DFT results

Pd2TaAl (P4/mmm) by DFT (r2SCAN) → CIELAB lightness L* 77, a* coordinate in CIELAB color space 2, CIELAB b* 17, C* 17
Ti4C2Se (Cmcm) by DFT (r2SCAN) → CIELAB lightness L* 74, a* coordinate in CIELAB color space 1, CIELAB b* 5, C* 5
Mo3Ir5 (Amm2) by DFT (r2SCAN) → CIELAB lightness L* 83, a* coordinate in CIELAB color space 1, CIELAB b* -1, C* 2
Ti2N2S (P6_3/mmc) by DFT (r2SCAN) → CIELAB lightness L* 71, a* coordinate in CIELAB color space 0.00, CIELAB b* -1, C* 1
UNiGa5 (P4/mmm) by DFT (r2SCAN) → CIELAB lightness L* 81, a* coordinate in CIELAB color space 2, CIELAB b* 2, C* 3
Ag7Au2Al2 (C2/m) by DFT (r2SCAN) → CIELAB lightness L* 85, a* coordinate in CIELAB color space 2, CIELAB b* 0.00, C* 2
YPd3Al2 (P6_3/mmc) by DFT (r2SCAN) → CIELAB lightness L* 73, a* coordinate in CIELAB color space 2, CIELAB b* 5, C* 5
TaPd2Zn (P4/mmm) by DFT (r2SCAN) → CIELAB lightness L* 80, a* coordinate in CIELAB color space 0.00, CIELAB b* 7, C* 7